Computed values

At the r2SCAN+rVV10 level, La$_{2}$YFeBi (space group P4/mmm) shows a number of 3d electrons per iron atom in filled states of 7.0, an occupied Fe 3d band centre relative to E$_{F}$ of -1.75 eV, a number of 6s electrons per bismuth atom in filled states of 1.7, an occupied Bi 6s band centre relative to E$_{F}$ of -10.98 eV, a number of 6p electrons per bismuth atom in filled states of 3.8 and an occupied Bi 6p band centre relative to E$_{F}$ of -2.61 eV.
According to HSE06 + spin-orbit coupling, conduction electrons in Y$_{4}$Te$_{2}$SeS$_{4}$ (space group C2/m) has an absolute Seebeck coefficient S(T = 600 K) at doping level N = 1e+18 cm⁻³ of -691 μV/K, an absolute Seebeck coefficient S(T = 600 K) at doping level N = 1e+19 cm⁻³ of -493 μV/K, an absolute Seebeck coefficient S(T = 600 K) at doping level N = 1e+20 cm⁻³ of -298 μV/K and an absolute Seebeck coefficient S(T = 600 K) at doping level N = 1e+21 cm⁻³ of -109 μV/K.
According to hybrid DFT (HSE06), zinc-blende MgSe ((001)-plane biaxial strain: -1.5%) has a calculated E$_{g}$^dir of 3.630 eV. Experimentally, unstrained MgSe (zinc blende, F-43m) has a band gap of 4.05 eV (300 K).
At the r2SCAN+rVV10 level, BiIn$_{4}$Te$_{3}$ (space group I4/mmm) shows a wavelength of the reflectance dip of 400 nm and a reflectance R(λ$_{dip}$) of 55 %.